the ZnAu$_2$O$_4$(0 0 1) surface [I4$_1$/amd] was studied in r²SCAN+U (remark: may be polar), where its surface energy γ equals 0.81 J/m2.
Na$_2$VBr$_4$ [Cmmm] was studied in r²SCAN+U+rVV10, where its m*$_{DOS}$ (electrons) equals 1.6 m_e, its conduction band effective density of states N$_c$ at room temperature equals 5.2e+19 cm^-3, its E(next same-spin CB) − E(lowest CB) equals 0.21 eV, its opposite-spin CB edge relative to the overall CB minimum equals 0.74 eV, its hole effective mass m$_p$* equals 4.3 m_e and its effective hole mass for density of states calculations equals 2.4 m_e.